Simulation summary

Crystal & Space group & Case & Functional & Result \\
\hline
tetragonal rutile tin dioxide & - & Sb–vacancy defect pair ($\mathrm{Sb_{Sn}}$–$\mathrm{V_{O}}$) & HSE & binding energy of the complex for $\mathrm{Sb_{Sn}}^{+1}$ + $\mathrm{V_{O}}^{+2}$ → ($\mathrm{Sb_{Sn}}$–$\mathrm{V_{O}}$)$^{+3}$ (energy released on pairing) -1.02 eV; binding energy of the complex for $\mathrm{Sb_{Sn}}^{+1}$ + $\mathrm{V_{O}}^{0}$ → ($\mathrm{Sb_{Sn}}$–$\mathrm{V_{O}}$)$^{+1}$ (energy released on pairing) 0.64 eV \\
AgMn$_{3}$Sn$_{2}$S$_{8}$ & R3m, #160 & - & r²SCAN & single-crystal elastic constant C11 96.6 GPa; single-crystal elastic constant C12 51.8 GPa; single-crystal elastic constant C13 50.6 GPa; single-crystal elastic constant C33 122 GPa; single-crystal elastic constant C44 15.4 GPa; single-crystal elastic constant C14 10.9 GPa \\
ZrTiPt2Si2 & P-4m2 & -0.8% biaxial strain in the (100) plane & r²SCAN+D3(BJ) & lowest Γ-point phonon frequency excluding acoustic modes (imaginary reported as negative) 106.8 1/cm; average ε$_{∞}$ 15.59; orientationally averaged refractive index in the long-wavelength limit 3.948 \\
Mg(0001)/LaGa$_{2}$(0001) junction & - & - & r²SCAN+rVV10 & work of separation (WoS) 1.74 J/m^2; smallest cross-interface atomic separation 2.75 angstrom; V$_{CPD}$ -0.486 eV \\
BaZnPF & P4/nmm, #129 & O dopant on a F site ($\mathrm{O_{F}}$), at the allowed chemical potentials that minimize its formation energy & r²SCAN with HSE06 band edges & ΔH$_{f}$ (E$_{F}$ = E$_{VBM}$ + E$_{g}$/2) 1.29 eV \\
CuMoO4-III & P-1 & - & r²SCAN & root-mean-square displacement of copper atoms along a at 298 K 0.088 angstrom; b-axis RMS displacement of Cu at 298 K 0.081 angstrom; square root of the c-axis mean-square displacement (MSD) of Cu at 298 K 0.102 angstrom; root-mean-square displacement of molybdenum atoms along a at 298 K 0.068 angstrom; b-axis RMS displacement of Mo at 298 K 0.070 angstrom; square root of the c-axis mean-square displacement (MSD) of Mo at 298 K 0.077 angstrom \\
KPb$_{2}$LaSe$_{4}$ & P2/m, #10 & - & r²SCAN+rVV10 & theoretical smallest direct gap including spin–orbit coupling (SOC) 1.09 eV \\
Nd$_{2}$Zr$_{3}$O$_{9}$ & P-1, #2 & - & r²SCAN & formation energy -3.75 eV atom⁻¹ \\
Mo$_{4}$TaN$_{4}$ & I4/m, #87 & - & PBEsol+DMFT & largest paramagnetic-state d-shell local moment at long times 0.039 Bohr magnetons; largest instantaneous d-shell magnetic moment 1.678 Bohr magnetons; mass enhancement m*/m 1.130 \\
Ca$_{2}$Mg$_{2}$Cu & Cmc2$_{1}$, #36 & - & r²SCAN & Bader partial charge averaged over Ca sites 1.22 e; Bader partial charge averaged over Mg sites 0.17 e; Bader partial charge averaged over Cu sites -2.79 e \\
AgIn$_{4}$AlSe$_{8}$ & P-42m, #111 & - & r²SCAN+rVV10 shifted to the HSE06 gap & index of refraction at 589 nm for light polarized perpendicular to the c-axis 2.78; refractive index n$_{c}$ at 589 nm 2.96 \\
Sc$_{2}$TaRu$_{5}$Si$_{2}$ & P4/mbm, #127 & - & r²SCAN & small-sphere absorption in water over the 400–700 nm range 7.6 μm²/μm³; small-sphere absorption in water over the 700–1350 nm range 3.2 μm²/μm³ \\